Computed values

| crystal | space group | method | result |
|---|---|---|---|
| Mg$_2$Y$_2$CuAu$_3$ | I4mm | r2SCAN meta-GGA | unit cell volume (Z = 2) 317.9 Å³ |
| Zr2CO | P4/mmm | DFT-LDA | unit cell volume 47.61 Å³; number of formula units Z 1; volume per atom 11.90 Å³ |
| ZrTiO4Br4 | C2 | HSE06+D3(BJ) | unit cell volume 428.1 Å³; number of formula units Z 2 |
| Sn | Ia-3 | GGA-PBE | unit cell volume 528.2 Å³; number of atoms in the cell 16 |
| GeSi$_2$C$_3$ | P6$_3$mc | GFN1-xTB (tight binding) | unit cell volume (Z = 2) 139.3 Å³ |
| SrTiO$_2$ | R-3m | r2SCAN+U | unit cell volume (hexagonal axes) 160.0 Å³; number of formula units Z 3 |
| Th2CoIrSi2 | Cm | r2SCAN meta-GGA | unit cell volume (24 atoms) 483.1 Å³ |
| CsK$_3$Mg$_4$F$_{12}$ | Cmcm | r2SCAN+rVV10 | unit cell volume 1063 Å³; number of formula units Z 4 |
| Nb2Cr3Mo | R-3m | PET-OMat-S (machine-learned potential) | unit cell volume (hexagonal axes, Z = 3) 267.3 Å³ |
| TaWTiRu | F-43m | DFT-LDA | unit cell volume 238.4 Å³; number of atoms in the cell 16 |
| BeAl | R-3m | DFT-LDA | unit cell volume (hexagonal axes, Z = 3) 74.83 Å³ |
| MnNi | Amm2 | GGA-PBEsol | unit cell volume (4 atoms) 42.93 Å³ |
| CaHfN$_2$ | R-3m | MS0 | unit cell volume (hexagonal axes, Z = 3) 155.7 Å³; volume per atom 12.98 Å³ |
| KNaVF$_6$ | F-43m | MACE-MPA-0 (machine-learned potential) | unit cell volume 606.6 Å³; number of formula units Z 4 |
| A15 niobium-germanium | - | TM | unit cell volume 134.5 Å³; number of atoms in the cell 8 |
| HgCd$_3$S$_3$Se | R3m | GGA-PBEsol | unit cell volume (hexagonal axes) 616.5 Å³; number of formula units Z 3 |
| NaNGeO | R3m | DFT-LDA | unit cell volume (hexagonal axes) 194.3 Å³; number of formula units Z 3; volume per atom 16.19 Å³ |
| LiAuSe | Fddd | r2SCAN+rVV10 | unit cell volume (Z = 16) 1008 Å³ |
| Ba$_7$Ir(BO$_3$)$_6$ | R-3 | r2SCAN meta-GGA | unit cell volume (hexagonal axes, 96 atoms) 1409 Å³ |
| CuBiO$_2$ | P4mm | GGA-PBEsol | unit cell volume 55.60 Å³; number of formula units Z 1; volume per atom 13.90 Å³ |
| HfAl$_4$C$_4$ | P-3m1 | r2SCAN meta-GGA | unit cell volume 210.1 Å³; number of formula units Z 2 |
| TbMg4O(BO3)3 | Cm | PBE0 | unit cell volume 367.2 Å³; number of formula units Z 2 |
| InSnO$_3$ | P-31m | SevenNet-0 (machine-learned potential) | unit cell volume 180.5 Å³; number of formula units Z 2 |
| Sr$_2$SeI$_2$ | C2/m | r2SCAN+D3(BJ) | unit cell volume 387.3 Å³; number of atoms in the cell 10 |